First-principles data

In2S5Sn2 (C2/m)
functional: r2SCAN+rVV10 shifted to the HSE06 gap
zero-frequency electronic refractive index: 3.15
ion-clamped dielectric constant: 9.89
index of refraction at 589 nm: 3.41
Δn(λ → ∞): 0.457
Δn at 589 nm: 0.441
optical absorption edge at 1 μm⁻¹ (direct transitions only): 0.68 eV

Rb2MnP2S6 (P21/c)
functional: r2SCAN+rVV10 shifted to the HSE06 gap
zero-frequency electronic refractive index: 2.08
ion-clamped dielectric constant: 4.34
index of refraction at 589 nm: 2.15
Δn(λ → ∞): 0.192
Δn at 589 nm: 0.218
V-number: 22

Li2AgTcF8 (Cmmm)
functional: r2SCAN shifted to the HSE06 gap
zero-frequency electronic refractive index: 1.78
ion-clamped dielectric constant: 3.17
index of refraction at 589 nm: 2.05
Δn(λ → ∞): 0.366
Δn at 589 nm: 0.832
optical absorption edge at 1 μm⁻¹ (direct transitions only): 2.22 eV

C6F8N3S2 (P-1)
functional: r2SCAN+rVV10 shifted to the HSE06 gap
zero-frequency electronic refractive index: 1.99
ion-clamped dielectric constant: 3.97
Δn(λ → ∞): 0.440
Δn at 589 nm: 2.055
optical absorption edge at 1 μm⁻¹ (direct transitions only): 1.31 eV

CsO8RbRu2 (C2/m)
functional: r2SCAN shifted to the HSE06 gap
zero-frequency electronic refractive index: 2.06
ion-clamped dielectric constant: 4.26
index of refraction at 589 nm: 1.68
Δn(λ → ∞): 0.146
Δn at 589 nm: 0.319
optical absorption edge at 1 μm⁻¹ (direct transitions only): 1.57 eV

H6IrY (R-3m)
functional: r2SCAN shifted to the HSE06 gap with spin–orbit coupling
zero-frequency electronic refractive index: 2.50
ion-clamped dielectric constant: 6.27
index of refraction at 589 nm: 2.63
Δn(λ → ∞): 0.061
Δn at 589 nm: 0.076
V-number: 15

TbSeBr (Pmmn)
functional: r2SCAN+rVV10 shifted to the HSE06 gap
zero-frequency electronic refractive index: 2.23
ion-clamped dielectric constant: 4.98
index of refraction at 589 nm: 2.35
Δn(λ → ∞): 0.193
Δn at 589 nm: 0.265
V-number: 13

Ga5La3O14Pd (P321)
functional: r2SCAN shifted to the HSE06 gap
zero-frequency electronic refractive index: 1.99
ion-clamped dielectric constant: 3.96
index of refraction at 589 nm: 2.04
Δn(λ → ∞): 0.056
Δn at 589 nm: 0.064
V-number: 26

AlF6MgRb (Imma)
functional: r2SCAN shifted to the HSE06 gap
zero-frequency electronic refractive index: 1.38
ion-clamped dielectric constant: 1.89
index of refraction at 589 nm: 1.38
Δn(λ → ∞): 0.004
Δn at 589 nm: 0.004
V-number: 130

BaCu3O4 (Cmmm)
functional: r2SCAN shifted to the HSE06 gap
zero-frequency electronic refractive index: 2.22
ion-clamped dielectric constant: 4.93
index of refraction at 589 nm: 2.39
Δn(λ → ∞): 0.650
Δn at 589 nm: 0.874
V-number: 8.1

Al2CrLi2O8Sb (Cm)
functional: r2SCAN+U shifted to the HSE06 gap
zero-frequency electronic refractive index: 1.84
ion-clamped dielectric constant: 3.39
index of refraction at 589 nm: 1.87
Δn(λ → ∞): 0.021
Δn at 589 nm: 0.023
V-number: 45

Cs2LiNp3S8 (P1)
functional: r2SCAN+rVV10 shifted to the HSE06 gap
zero-frequency electronic refractive index: 2.34
ion-clamped dielectric constant: 5.49
index of refraction at 589 nm: 2.33
Δn(λ → ∞): 0.413
Δn at 589 nm: 0.748
optical absorption edge at 1 μm⁻¹ (direct transitions only): 1.52 eV

PaS6Tl2Tm2 (C2/m)
functional: r2SCAN+rVV10 shifted to the HSE06 gap
zero-frequency electronic refractive index: 2.34
ion-clamped dielectric constant: 5.50
index of refraction at 589 nm: 2.66
Δn(λ → ∞): 0.049
Δn at 589 nm: 0.319
optical absorption edge at 1 μm⁻¹ (direct transitions only): 2.06 eV

Br8CsPa2 (P-1)
functional: r2SCAN+rVV10 shifted to the HSE06 gap
zero-frequency electronic refractive index: 1.87
ion-clamped dielectric constant: 3.49
index of refraction at 589 nm: 2.02
Δn(λ → ∞): 0.145
Δn at 589 nm: 0.367
optical absorption edge at 1 μm⁻¹ (direct transitions only): 1.68 eV

C5H5NS (P2_1/c)
functional: r2SCAN+rVV10 shifted to the HSE06 gap
zero-frequency electronic refractive index: 1.98
ion-clamped dielectric constant: 3.94
index of refraction at 589 nm: 2.11
Δn(λ → ∞): 0.521
Δn at 589 nm: 0.648
V-number: 9.4

Bi2Se4Sn (Cmcm)
functional: r2SCAN shifted to the HSE06 gap with spin–orbit coupling
zero-frequency electronic refractive index: 4.89
ion-clamped dielectric constant: 23.9
index of refraction at 589 nm: 4.56
Δn(λ → ∞): 1.073
Δn at 589 nm: 0.503
optical absorption edge at 1 μm⁻¹ (direct transitions only): 0.62 eV

DyS6Sm2Tl3 (C2/m)
functional: r2SCAN+rVV10 shifted to the HSE06 gap
zero-frequency electronic refractive index: 2.59
ion-clamped dielectric constant: 6.72
index of refraction at 589 nm: 2.78
Δn(λ → ∞): 0.057
Δn at 589 nm: 0.072
optical absorption edge at 1 μm⁻¹ (direct transitions only): 3.07 eV

Ba2BiEuNa3Sb2 (Amm2)
functional: r2SCAN+rVV10 shifted to the HSE06 gap
zero-frequency electronic refractive index: 2.82
ion-clamped dielectric constant: 7.96
index of refraction at 589 nm: 3.17
Δn(λ → ∞): 0.087
Δn at 589 nm: 0.076
optical absorption edge at 1 μm⁻¹ (direct transitions only): 1.18 eV

C15H14N2O6 (P-1)
functional: r2SCAN+rVV10 shifted to the HSE06 gap
zero-frequency electronic refractive index: 1.76
ion-clamped dielectric constant: 3.10
index of refraction at 589 nm: 1.81
Δn(λ → ∞): 0.305
Δn at 589 nm: 0.353
V-number: 19

Bi3O32V16 (P1)
functional: r2SCAN+U shifted to the HSE06 gap
zero-frequency electronic refractive index: 3.11
ion-clamped dielectric constant: 9.69
index of refraction at 589 nm: 2.46
Δn(λ → ∞): 0.357
Δn at 589 nm: 0.486
optical absorption edge at 1 μm⁻¹ (direct transitions only): 1.00 eV

C20H32CoN6O12 (P-1)
functional: r2SCAN+rVV10 shifted to the HSE06 gap
zero-frequency electronic refractive index: 1.74
ion-clamped dielectric constant: 3.03
index of refraction at 589 nm: 1.81
Δn(λ → ∞): 0.447
Δn at 589 nm: 0.554
V-number: 9.2

C22H14O (P-1)
functional: r2SCAN+rVV10 shifted to the HSE06 gap
zero-frequency electronic refractive index: 1.93
ion-clamped dielectric constant: 3.71
index of refraction at 589 nm: 2.03
Δn(λ → ∞): 0.512
Δn at 589 nm: 0.647
V-number: 10

Al2O6U (C2/m)
functional: r2SCAN shifted to the HSE06 gap
zero-frequency electronic refractive index: 2.19
ion-clamped dielectric constant: 4.78
index of refraction at 589 nm: 2.29
Δn(λ → ∞): 0.217
Δn at 589 nm: 0.269
V-number: 14

AgAuBr2 (C2/m)
functional: r2SCAN+rVV10 shifted to the HSE06 gap
zero-frequency electronic refractive index: 2.27
ion-clamped dielectric constant: 5.17
index of refraction at 589 nm: 2.41
Δn(λ → ∞): 0.224
Δn at 589 nm: 0.251
V-number: 11